First-principles data

We ran r2SCAN+rVV10 on AgCd2InSe4 in I-42m and found that its ρ is 5.66 g/cm³, its decomposition energy ΔEd (compound minus competing phases) is 1 meV atom⁻¹ and its cohesive energy (E_coh) is 3.02 eV atom⁻¹.
When Y2CBi in R-3m is calculated with r2SCAN, the ε″ (interband, 0.5 eV) is 23, the ε″ (interband, 0.75 eV) is 26, the ε″ (interband, 1 eV) is 26, the ε″ (interband, 1.25 eV) is 11, the ε″ (interband, 1.5 eV) is 12 and the ε″ (interband, 2 eV) is 12.
We ran r2SCAN+rVV10 with HSE06 band edges on S vacancy in KCuS in Pnma (remark: further charges may be stable) and found that its unpaired electron count at charge +1 is 1 and its unpaired electron count at charge 0 is 0.00.
We ran r2SCAN+U on Na2CoCl4 in Pnma and found that its bandgap pressure coefficient αP is -34.7 meV/GPa, its computed band gap volume deformation potential is 0.65 eV, its computed volume deformation potential of the minimum direct band gap is 0.65 eV, its volume dependence of the magnetic moment, ∂ln m/∂ln V is 0.00 and its bulk modulus is 18.8 GPa.
When C8H12O5 in P-1 is calculated with HSE06, the computed band-gap energy is 4.43 eV.
We ran r2SCAN+rVV10 on AgAlS2(110) (I-42d) covered by AlP(110) (F-43m), fit 2 (remark: this method missed its lab check) and found that its band offset VBM(film) − VBM(substrate) is 0.05 eV and its band offset CBM(film) − CBM(substrate) is -0.59 eV.
We ran r2SCAN + spin-orbit coupling on C36 Laves phase MgNi2 and found that its magnetocrystalline anisotropy energy per unit volume is 0.15 MJ/m³, its MCA energy is 0.018 meV per magnetic atom and its μ₀M_spin is 0.14 T.
When negative charge carriers (e⁻) in Ba3Zr2S7 in I4/mmm is calculated with r2SCAN + spin-orbit coupling (remark: The undoped crystal's own electrons and holes change the coefficient by 10 μV/K or more up to 10¹⁸ per cm³ at 900 K, and the second set's often at heavier doping and lower temperature too. Those values hang on the gap, and on giving electrons and holes the same relaxation time. r2SCAN usually makes a gap too narrow. HSE06 gives these bands a gap of 1.24 eV), the S (300 K, doping 1e+18 cm⁻³) is -431 μV K⁻¹, the S (300 K, doping 1e+19 cm⁻³) is -237 μV K⁻¹ and the S (300 K, doping 1e+20 cm⁻³) is -82 μV K⁻¹.
When Ba2MoO5 in Pna21 (at 300 K) is calculated with r2SCAN, the wavenumber below which vibrational modes carry 50% of the heat current is 43 cm^-1 and the wavenumber below which vibrational modes carry 90% of the heat current is 207 cm^-1.
When the (110) surface of Cr2AlB2 in Cmmm (ending in half a plane of Al over B) is calculated with r2SCAN, the half the trace of the surface stress tensor (tensile positive) is 1.1 N/m.
We ran r2SCAN+rVV10 on Fm-3m NaI(100) on C2/m Al2O3(100) and found that its work of separation W_sep is 0.238 J/m^2, its minimum interfacial distance is 2.95 Å and its interfacial dipole is 0.268 eV.
When ordered Ba0.25Sr0.25Ca0.5Ag in R-3m is calculated with r2SCAN, the volume-specific absorption cross-section σ_abs/V of a small sphere in H₂O (400–700 nm) is 29 μm²/μm³ and the volume-specific absorption cross-section σ_abs/V of a small sphere in H₂O (700–1350 nm) is 13 μm²/μm³.